Computed values

L21 Rh2MnAl(1 1 1) surface, a half-occupied layer of Mn termination above Rh / r²SCAN / moment within spheres of topmost atoms (Mn) 4.15 μB
InGaVF6 (space group P312), (11-20) surface, ending in F over F, F and InGaV / r²SCAN+U / moment within spheres of topmost atoms (V) 2.19 μB
B2 CoAl (space group Pm-3m), (100) surface, ending in half a plane of Al over Co / r²SCAN / moment within spheres of topmost atoms (Co) 1.08 μB
α-copper(II) orthovanadate(0 1 0) surface (space group P-1), O (out of VO2) termination above VO (out of VO2) and CuO / r²SCAN / moment within spheres of topmost atoms (Cu) 0.58 μB
Gd3ONSe2(1 0 0) surface (space group C2/m), Se termination above Gd / r²SCAN / moment within spheres of topmost atoms (Gd) 6.83 μB
Mn3Sb4(N2H4)2(OH)2S8(1 0 0) surface (space group P-1), SbH2S termination above H / r²SCAN+rVV10 / moment within spheres of topmost atoms (Mn) 4.12 μB
MgCoGe(0 0 1) surface (space group P4/nmm), Mg termination above Ge / r²SCAN / moment within spheres of topmost atoms (Co) 0.45 μB
huanghoite-(Ce) (BaCe(CO3)2F), (10-14) surface, O termination above 2 O (out of CO2), a half-occupied layer of C, C (out of CO2), 2 O, F and O / r²SCAN+U / moment within spheres of topmost atoms (Ce) 0.94 μB
SrMn(SeO4)2 (space group R-3), (10-14) surface, ending in O over O and O / r²SCAN+U / moment within spheres of topmost atoms (Mn) 4.18 μB
Cr3IrN(1 1 0) surface (space group Pm-3m), a half-occupied layer of Cr termination above CrIrN / r²SCAN / moment within spheres of topmost atoms (Cr) 2.58 μB
Ti3Te5(3 1 0) surface (space group P-1), Ti3Te5 termination above Ti3Te5 / r²SCAN+rVV10 / moment within spheres of topmost atoms (Ti) 0.37 μB
RbGdTe4(1 0 0) surface (space group P4/nbm), 2 Te termination above RbGd / r²SCAN+rVV10 / moment within spheres of topmost atoms (Gd) 7.06 μB
NaBa2OsO6(1 1 0) surface (space group Fm-3m), 2 O termination above NaBa2OsO2 / r²SCAN / moment within spheres of topmost atoms (Os) 0.29 μB
SrRu2O6(10-10) surface (space group P-31m), 2 O termination above Ru / r²SCAN / moment within spheres of topmost atoms (Ru) 0.19 μB
CeCoIn5(1 0 0) surface (space group P4/mmm), a half-occupied layer of In termination above CeCoIn2 / r²SCAN / moment within spheres of topmost atoms (Ce) 1.07 μB / moment within spheres of topmost atoms (Co) 1.26 μB
U2PtC2(1 0 1) surface (space group I4/mmm), U termination above C / r²SCAN / moment within spheres of topmost atoms (U) 1.85 μB
alpha-cobalt metavanadate(0 0 1) surface (space group C2/m), O termination above V / r²SCAN+U / moment within spheres of topmost atoms (Co) 2.57 μB
Gd3CdAlS7(11-20) surface (space group P6_3), Gd termination above GdS3, S, Gd and S / r²SCAN / moment within spheres of topmost atoms (Gd) 6.93 μB
Ca3Fe2O5Cl2 (space group I4/mmm), (105) surface, ending in half a plane of Ca over O / r²SCAN+U+rVV10 / moment within spheres of topmost atoms (Fe) 3.65 μB
VRh2Zn(0 0 1) surface (space group Pmmm), a half-occupied layer of Zn termination above Rh / r²SCAN / moment within spheres of topmost atoms (V) 0.92 μB
Cr2C (dichromium carbide) (space group Pnnm), (1 0 1) surface, Cr termination above C / r²SCAN / moment within spheres of topmost atoms (Cr) 2.48 μB
Ag(AsF6)F(0 1 0) surface (space group Pnma), 2 F termination above AgAsF3 / r²SCAN / moment within spheres of topmost atoms (Ag) 0.46 μB
L21 Co2CrAl(1 1 0) surface, Co2CrAl termination above Co2CrAl / r²SCAN / moment within spheres of topmost atoms (Co) 1.26 μB / moment within spheres of topmost atoms (Cr) 2.47 μB
CdI2-type VI2 (space group P-3m1), (01-13) surface, ending in I over V / r²SCAN+U+rVV10 / moment within spheres of topmost atoms (V) 2.67 μB